Calculated properties

Zn4Te3O (#215) by DFT (LDA) => mixing energy relative to ZnTe and ZnO in the F-43m structure 203.3 meV atom⁻¹